With r2SCAN+rVV10 with HSE06 band edges, we obtain for Al on Zn's site in MgCdZn2Te4 in I-42m a (1+/0) donor level above the valence band of 2.22 eV and a (1+/0) donor level below the conduction band of 0.02 eV.

Calculations on a S substitutional on Cl (SCl) in PrErH2Cl4 in P-6m2, no. 187 (site 2h at 1/3 2/3 0.37) with r2SCAN+rVV10 with HSE06 band edges (remark: 4f levels left out) yield a (1+/1−) transition level above the valence band of 2.80 eV and a (1+/1−) transition level below the conduction band of 2.20 eV.

Calculations on Pr2CoNiC2 in I4_1/amd, no. 141 with DFT (r2SCAN) yield a mass density of 6.94 g/cm^3, an energy above the convex hull of competing phases of 7 meV/atom and a D(EF) of 0.32 per eV per atom.

With r2SCAN+rVV10 with HSE06 band edges, we obtain for a vacant Te site (VTe) in Cd2ZnTe3 in Cc, no. 9 (site 4a at 0.14 0.08 0.38, in the growth that favours it most) (remark: further charges may be stable) a midgap formation energy of 1.83 eV.

With hybrid DFT (HSE06), we obtain for maricite-type sodium nickel phosphate a computed direct gap Eg^dir of 5.04 eV.

Calculations on Pb3CrO6 in P2_1, no. 4 with hybrid DFT (HSE06) yield a formation enthalpy of -1.30 eV per atom.

Calculations on Er5P4Se in Immm, no. 71 with DFT (r2SCAN) yield a bulk elastic modulus of 95 GPa.

With DFT (r2SCAN), we obtain for Sr2RhO4 (distrontium rhodate) in I4/mmm, no. 139 a real part of the dielectric constant at a wavelength of 633 nm of 4.6 and an imaginary permittivity ε″ at 633 nm of 2.4.